Calculated properties

When amorphous 45.6HfO2·43.3ZrO2·11.1Al2O3 is calculated with r2SCAN+rVV10 (remark: a learned potential made the glass), the S_vib at room temperature is 2.21 k_B per atom and the ZPVE is 71.8 meV per atom. We ran r2SCAN on AlAuZr (P-6m2) and found that its energy above the convex hull is 8 meV per atom, its E_coh is 4.92 eV per atom, its N(E_F) is 0.49 per eV per atom, its unenhanced Sommerfeld coefficient γ is 3.48 mJ/(mol K²), its crystallographic density D_x is 9.45 g cm⁻³ and its energy of formation including the spin-orbit interaction is -0.713 eV per atom. When CaScPd2As2 (P63/mmc) is calculated with r2SCAN, the energy above the convex hull is 48 meV per atom, the E_coh is 4.43 eV per atom, the N(E_F) is 0.30 per eV per atom, the unenhanced Sommerfeld coefficient γ is 4.20 mJ/(mol K²) and the crystallographic density D_x is 6.48 g cm⁻³. When La8Fe2Co (P-1) is calculated with r2SCAN, the energy above the convex hull is 189 meV per atom, the E_coh is 3.99 eV per atom, the N(E_F) is 0.82 per eV per atom, the unenhanced Sommerfeld coefficient γ is 21.2 mJ/(mol K²) and the crystallographic density D_x is 6.28 g cm⁻³.